Pd6HgTe2 [I4mm] | r2SCAN+rVV10 | unit-cell volume: 337.0 Å³ | number of atoms in the cell: 18